DFT results

| formula | space group | functional | volume of the unit cell [Å³] | number of formula units Z |
|---|---|---|---|---|
| Y5GaS4 | I4/m | r²SCAN | 443.0 | 2 |